Computed values

DFT (PBEsol) run on Mo [Pm-3n] finished: volume of the unit cell = 124.4 Å³, number of atoms in the cell = 8, volume per atom = 15.55 Å³